DFT results

| Compound | Symmetry | Method | Remark | Result |
|---|---|---|---|---|
| ordered GaTe₀.₅Se₀.₅ | P6̄m2, no. 187 | PBE+D3(BJ) | - | volume of the conventional unit cell (8 atoms) 217.3 Å³ |
| TiGeO₄ | I4̄m2, no. 119 | GGA-PBEsol | - | unit cell volume (Z = 2) 132.4 Å³ |
| Rb₄AgFeF₈ | C2/m, no. 12 | SevenNet-l3i5 (machine-learned potential) | not the ground state | cell volume V (28 atoms) 554.4 Å³ |
| Pd₃Cd | Pmm2, no. 25 | r²SCAN | - | cell volume 63.57 Å³; number of formula units Z 1 |
| C8H6O3W | P21/c | r2SCAN+rVV10 | - | unit cell volume 807.8 Å³; number of atoms in the cell 72; volume per atom 11.22 Å³ |
| Sr3Ag4Zn4 | Immm | r²SCAN | - | conventional cell volume (Z = 2) 528.9 Å³ |
| Hf₄ZnGeC₂ | P6̄m2, no. 187 | PET-OMAD-S (machine-learned potential) | - | unit cell volume 125.7 Å³; number of atoms in the cell 8; volume per atom 15.72 Å³ |
| Fe₂CoMn₂Ni | P4mm, no. 99 | r²SCAN | - | cell volume V 74.92 Å³; number of atoms in the cell 6 |
| Ag₂ZnPbS₄ | I4̄, no. 82 | GGA-PBEsol | - | volume of the unit cell (16 atoms) 367.9 Å³ |
| CaMg9Co2 | P6/mmm | GGA-PBEsol | - | unit cell volume 264.3 Å³; number of atoms in the cell 12 |
| K2AuH5 | I4mm | HSE | - | unit-cell volume 281.9 Å³; number of atoms in the cell 16 |
| Hf₃Si₃N₈ | P6̄, no. 174 | MACE-MPA-0+D3(BJ) (machine-learned potential) | - | unit cell volume 183.9 Å³; number of atoms in the cell 14; volume per atom 13.13 Å³ |
| HfSiC₂ | R3m, no. 160 | GGA-PBEsol | - | volume of the conventional unit cell (hexagonal axes) 155.4 Å³; number of formula units Z 3 |
| BaTiAsPS8 | P3 | r²SCAN | - | volume of the conventional unit cell (Z = 1) 273.2 Å³; volume per atom 22.77 Å³ |
| CuO | P4₂/mmc, no. 131 | MACE-MPA-0 (machine-learned potential) | - | unit cell volume 44.76 Å³; number of formula units Z 2 |
| BiXeBr₃ | Cmc2₁, no. 36 | r²SCAN | - | unit cell volume (Z = 4) 841.6 Å³ |